hafnium molybdenum arsenide (HfMoAs) (P-62m, no. 189) by DFT (r2SCAN) → resistivity temperature coefficient α at 300 K 0.36 % per K, 77 K resistivity 9.7 μΩ-cm, 300 K resistivity of a 8 nm line along the most conductive of the three axes 50 μΩ-cm, current-weighted electron mean free path at 300 K 5.4 nm, Drude lifetime τD at T = 300 K 13 fs, electronic contribution to the thermal conductivity at 300 K (Wiedemann–Franz law) 11 W/m-K
scandium germanide (Sc5Ge3) (P63/mcm, no. 193) by DFT (r2SCAN) → resistivity temperature coefficient α at 300 K 0.38 % per K, 77 K resistivity 11 μΩ-cm, 300 K resistivity of a 8 nm line along the most conductive of the three axes 110 μΩ-cm, current-weighted electron mean free path at 300 K 4.7 nm, Drude lifetime τD at T = 300 K 19 fs, electronic contribution to the thermal conductivity at 300 K (Wiedemann–Franz law) 8.5 W/m-K
holmium palladium germanide (Ho3Pd4Ge4) (Immm, no. 71) by DFT (r2SCAN) → resistivity temperature coefficient α at 300 K 0.35 % per K, 77 K resistivity 14 μΩ-cm, 300 K resistivity of a 8 nm line along the most conductive of the three axes 68 μΩ-cm, current-weighted electron mean free path at 300 K 3.4 nm, Drude lifetime τD at T = 300 K 7.0 fs, electronic contribution to the thermal conductivity at 300 K (Wiedemann–Franz law) 9.9 W/m-K
Sc8Te (P-62m) by PBEsol+SOC → resistivity temperature coefficient α at 300 K 0.36 % per K, 77 K resistivity 16 μΩ-cm, 300 K resistivity of a 8 nm line along the most conductive of the three axes 51 μΩ-cm, current-weighted electron mean free path at 300 K 2.2 nm, Drude lifetime τD at T = 300 K 9.3 fs, electronic contribution to the thermal conductivity at 300 K (Wiedemann–Franz law) 7.4 W/m-K
platinum germanide (PtGe2) (Pnnm, no. 58) by DFT (r2SCAN) → resistivity temperature coefficient α at 300 K 0.36 % per K, 77 K resistivity 4.9 μΩ-cm, 300 K resistivity of a 8 nm line along the most conductive of the three axes 31 μΩ-cm, current-weighted electron mean free path at 300 K 7.0 nm, Drude lifetime τD at T = 300 K 9.4 fs, electronic contribution to the thermal conductivity at 300 K (Wiedemann–Franz law) 27 W/m-K
scandium zirconium nitride (Sc2ZrN3) (Immm, no. 71) by DFT (r2SCAN) → resistivity temperature coefficient α at 300 K 0.51 % per K, 77 K resistivity 0.42 μΩ-cm, 300 K resistivity of a 8 nm line along the most conductive of the three axes 22 μΩ-cm, current-weighted electron mean free path at 300 K 13 nm, Drude lifetime τD at T = 300 K 14 fs, electronic contribution to the thermal conductivity at 300 K (Wiedemann–Franz law) 66 W/m-K